Task: estimate the r²SCAN with HSE06 band edges result for substitutional Mg on the Y site (Mg(Y)) in YAl₃N₄ in Cm (remark: Its formation energy is below zero at every Fermi level, so either the crystal takes up this defect in bulk, or a competing phase that would limit it isn't listed).
Answer: emission FWHM at 300 K for electron capture in charge state 0 0.54 eV

Task: estimate the HSE06 result for substitutional N on the Se site (N(Se)) in cristobalite-like germanium diselenide in I4̄2d (remark: further charges may be stable).
Answer: emission FWHM at 300 K for electron capture in charge state 0 0.42 eV

Task: estimate the r²SCAN with HSE06 band edges result for a Ga self-interstitial (Gaᵢ) in Sr₃Ga₄O₉ in P1̄ (remark: further charges may be stable).
Answer: emission FWHM at 300 K for electron capture in charge state +2 0.64 eV

Q: What does r²SCAN+rVV10 with HSE06 band edges give for Te vacancy in Cs2TeI6 in Fm-3m?
A: The emission FWHM at 300 K for electron capture in charge state +1 is 0.47 eV.

Task: estimate the r²SCAN with HSE06 band edges result for an Al interstitial defect (Alᵢ) in monoclinic zirconia in P2₁/c (remark: further charges may be stable).
Answer: emission linewidth at 300 K for hole capture by the +2 charge state 0.65 eV